Computed values

ScZr2ZnO (P4/mmm) by r2SCAN => electronic DOS at the Fermi energy 0.59 per eV per atom
In2Se (P-3m1) by r2SCAN+rVV10 => electronic DOS at the Fermi energy 0.29 per eV per atom
Pt3Pd4Mg2 (C2/m) by r2SCAN => electronic DOS at the Fermi energy 0.82 per eV per atom
SnPtGe (F-43m) by r2SCAN => electronic DOS at the Fermi energy 0.33 per eV per atom
AlPd3Y4 (Pmm2) by r2SCAN => electronic DOS at the Fermi energy 0.64 per eV per atom
Pd4MgSr2Si3 (P-4m2) by r2SCAN => electronic DOS at the Fermi energy 0.52 per eV per atom
Ga2CrNb6 (P-62m) by r2SCAN => electronic DOS at the Fermi energy 0.86 per eV per atom
Co2Ti5 (C2/c) by r2SCAN => electronic DOS at the Fermi energy 0.48 per eV per atom
ordered Mg0.25Zn1.75Rh (P-1) by r2SCAN => electronic DOS at the Fermi energy 0.31 per eV per atom
AgPt2Mg (P4/mmm) by r2SCAN => electronic DOS at the Fermi energy 0.38 per eV per atom
ZnNi2La2 (C2/c) by r2SCAN => electronic DOS at the Fermi energy 0.66 per eV per atom
ordered Zr0.5Ti0.5Rh (P4/mmm) by r2SCAN => electronic DOS at the Fermi energy 0.89 per eV per atom
Sb3SeS3 (P-1) by r2SCAN+rVV10 => electronic DOS at the Fermi energy 0.16 per eV per atom
Al8Au4LaGe (I4/mmm) by r2SCAN => electronic DOS at the Fermi energy 0.24 per eV per atom
Ni15Fe4V (P4/mmm) by r2SCAN => electronic DOS at the Fermi energy 0.60 per eV per atom
Hf2NbCo (P4/mmm) by r2SCAN => electronic DOS at the Fermi energy 0.78 per eV per atom
NbTi2Ge6 (C222) by r2SCAN => electronic DOS at the Fermi energy 0.32 per eV per atom
SnGa2Pt7 (I4/mmm) by r2SCAN => electronic DOS at the Fermi energy 0.27 per eV per atom
Ga2Ca8Ge (C2/m) by r2SCAN => electronic DOS at the Fermi energy 0.38 per eV per atom
Pd2Y6Si (P-62m) by r2SCAN => electronic DOS at the Fermi energy 0.51 per eV per atom
La2MgSnC (P4/mmm) by r2SCAN => electronic DOS at the Fermi energy 0.16 per eV per atom
Sc3Ni3Si (C2/m) by r2SCAN => electronic DOS at the Fermi energy 0.70 per eV per atom
CuHf2Si4 (Cmcm) by r2SCAN => electronic DOS at the Fermi energy 0.25 per eV per atom
Sc2CoCuIn4 (Amm2) by r2SCAN => electronic DOS at the Fermi energy 0.45 per eV per atom